Computed values

1. As$_2$F$_{14}$H$_2$Pb (P-1, #2): r2SCAN shifted to the HSE06 gap+SOC onset of direct absorption at 1 per μm 7.09 eV, calculated onset above band gap 0.03 eV, onset of direct absorption at 10 per μm 7.09 eV, direct absorption at 589 nm 0.00 per μm, efficiency of an ideal solar cell 0.5 μm thick by direct absorption 0.0 %
2. 1:2 ordered perovskite Ba$_3$MgNb$_2$O$_9$, electrons as charge carriers: r2SCAN+SOC Seebeck coefficient at 900 K (doping 1e+18 per cm³) -770 μV/K, Seebeck coefficient at 900 K (doping 1e+19 per cm³) -572 μV/K, Seebeck coefficient at 900 K (doping 1e+20 per cm³) -377 μV/K, Seebeck coefficient at 900 K (doping 1e+21 per cm³) -191 μV/K
3. Fe$_4$Hf$_5$Zn (P4/mmm, #123): r²SCAN states at the Fermi level 0.44 per eV per atom
4. O$_{12}$Pb$_4$TiZr$_3$ (P1, #1): r²SCAN electron Frohlich coupling 3.92, electron polaron binding 244 meV, mean longitudinal polar phonon 58 meV
5. Cs$_3$Pr$_2$S$_6$Tm (C2/m, #12): r2SCAN+rVV10 shifted to the HSE06 gap refractive index at long wavelengths 2.18, electronic permittivity 4.74, refractive index at 589 nm 2.28, birefringence at long wavelengths 0.073, birefringence at 589 nm 0.093, Abbe number 14
6. CrMnO$_4$ (Cmcm, #63), scandium on the chromium site, 1/6 substitution: HSE (remark: not the ground state; doubtful: the cell's symmetry or starting geometry may have kept it from a lower structure) calculated widest gap near the Fermi level 1.590 eV, calculated gap between filled and empty levels 1.590 eV
7. Ga$_2$Si$_5$Y$_4$ (P2/m, #10): r²SCAN colour CIELAB (L*) 79, colour CIELAB (a*) 0.00, colour CIELAB (b*) 3, colour CIELAB (C*) 3
8. C4H16Cl6N2Pt (Immm), -0.8% uniaxial strain along [100]: HSE06+D3(BJ) (remark: doubtful) mean electron effective mass 1.46 m_e
9. Ag$_2$GeMgSe$_4$ (I-4, #82), electrons as charge carriers: HSE06+SOC highest power factor over relaxation time (with a coefficient of at least 100 microvolt per K, 600 K) 4.2 ×10¹⁰ W/(m K² s), highest power factor over relaxation time (with a coefficient of at least 100 microvolt per K, 900 K) 9.6 ×10¹⁰ W/(m K² s)
10. PbSe (Cmcm, #63): HSE06+SOC undoped conductivity over relaxation time (a, 600 K) 0.0025 ×10¹⁸ per Ω m s, undoped conductivity over relaxation time (a, 900 K) 0.082 ×10¹⁸ per Ω m s, undoped conductivity over relaxation time (b, 600 K) 0.0011 ×10¹⁸ per Ω m s, undoped conductivity over relaxation time (b, 900 K) 0.050 ×10¹⁸ per Ω m s, undoped conductivity over relaxation time (c, 600 K) 0.0028 ×10¹⁸ per Ω m s, undoped conductivity over relaxation time (c, 900 K) 0.092 ×10¹⁸ per Ω m s
11. Cl$_6$GdIn (C2/c, #15): rev-vdW-DF2 formation energy -1.84 eV/atom
12. Ge$_3$Sc$_4$ (I-43d, #220): r²SCAN shear modulus 55 GPa, Young's modulus 137 GPa
13. Ca$_2$OS$_3$Sr$_2$ (Imm2, #44): GGA-PBEsol mean electron effective mass 0.42 m_e
14. β-O$_2$Te: r2SCAN+rVV10 and r2SCAN electron Frohlich coupling 1.77, electron polaron binding 101 meV, electron polaron mass 0.72 m_e, hole Frohlich coupling 2.39, hole polaron binding 140 meV, hole polaron mass 1.7 m_e
15. CdPb$_4$S$_3$Se$_2$ (I4mm, #107), in the Pb$_4$MgS$_3$Se$_2$ lattice: HSE mean distance to the nearest neighbour 2.812 Å, mean distance from the Cd site to its 6 nearest neighbours 2.894 Å
16. CN$_5$Zr$_6$ (P-3m1, #164): GGA-PBEsol volume 12.0 Å³/atom
17. BiHf$_2$InPd$_2$ (I-42d, #122), (1 1 0) slab, BiHf2InPd2 termination above BiHf2InPd2: r²SCAN work function 4.15 eV
18. SnTiZr (P4/nmm, #129): r²SCAN magnon bandwidth 577 meV
19. Al$_2$AuCoIr$_2$Ti$_2$ (P-4m2, #115): r²SCAN plasma frequency 3.42 eV, rms Fermi velocity 3.51 ×10⁵ m/s, resistivity times mean free path 15.4 ×10⁻¹⁶ Ω m², lowest plasma frequency 3.34 eV, highest plasma frequency 3.59 eV, resistivity times mean free path along best axis 14.1 ×10⁻¹⁶ Ω m²
20. majindeite (Mg$_2$Mo$_3$O$_8$): GW (G₀W₀@r2SCAN) quasiparticle weight at valence top 0.72, quasiparticle weight at conduction bottom 0.71
21. AuF$_{16}$H$_4$Sb$_2$ (P-1, #2): r2SCAN+rVV10 elastic constant (C11) 30.6 GPa, elastic constant (C12) 17.5 GPa, elastic constant (C13) 18.0 GPa, elastic constant (C22) 26.3 GPa, elastic constant (C23) 8.6 GPa, elastic constant (C33) 50.0 GPa
22. KNdO$_8$W$_2$ (C2/m, #12): r²SCAN nearest neighbours (W–O) 1.77 Å, nearest neighbours (Nd–O) 2.43 Å, nearest neighbours (K–O) 2.57 Å
23. Ag$_2$Ba$_2$LaO$_8$Ta (P4/mmm, #123): r²SCAN shear modulus 56.3 GPa, Young's modulus 146 GPa, Poisson ratio 0.30, density 7.54 g/cm³, hydrostatic bulk modulus 111 GPa, universal anisotropy index 1.5
24. PdPt4InGe (P4/mmm): r²SCAN unscreened plasma energy of free electrons 5.04 eV, least unscreened plasma energy over polarisations 4.70 eV, lowest plasmon 20.71 eV, plasmonic quality −ε1/ε2 at 633 nm 0.17, sunlight absorbed by an opaque piece 36 %, daylight through a 10 nm film 19 %